DFT results

r2SCAN predicts that Ag<sub>3</sub>Au<sub>3</sub>Zn<sub>10</sub> (P-62m, no. 189) has a volume-normalised absorption cross-section of a small spherical particle in water over 400–700 nm of 9.0 μm²/μm³ and a volume-normalised absorption cross-section of a small spherical particle in water over 700–1350 nm of 2.0 μm²/μm³.
SevenNet-0 (machine-learned potential) predicts that In3ScAl2Sb6 (Pmm2) has an incompressibility of 42 GPa.